DFT results

Crystal, Space group, Method, Cell volume (Z = 1) [Å³]
Al3Au2Sr, P6/mmm, HSE06, 120.0